Computed values

| formula | space group | measured | theory | remark | longitudinal-optical (LO) phonon frequency at the Brillouin zone center [cm⁻¹] |
|---|---|---|---|---|---|
| rock-salt EuSe | Fm-3m | zone-centre LO phonon 182 cm⁻¹ (face centered cubic) | vdW-DF2 | the same as its TO mode, since it is a metal in this method | 118 |